First-principles data

Crystal & Functional & Total DOS at the Fermi energy calculated with SOC [per eV per atom] \\
\hline
γ2-AuZn$_{3}$ & r2SCAN meta-GGA & 0.24 \\